Simulation summary

LuInCl2Br4 (C2); HSE06+BSE (remark: doubtful); binding energy of the lowest direct exciton 1.190 eV; energy of the lowest bright exciton 2.997 eV; refractive index at 589 nm with excitons 2.035